Simulation summary

scandium(III) selenide (Fddd, orthorhombic), +3% axial strain along [001] at fixed cross-section by r2SCAN meta-GGA -> mean nearest-neighbour distance 2.699 Å, shortest Se–X distance (X in the first shell) 2.689 Å, maximum first-shell bond length around selenium 2.789 Å
β-silicon nitride, substitutional O on the N site neighboring H in an interstitial position by PBE0 (remark: the host may rearrange around O_N–H_i(0)) -> pair binding energy for O(N)⁺¹ + H(i)⁻¹ ⇌ (O(N)–H(i))⁰ (positive = bound) 2.63 eV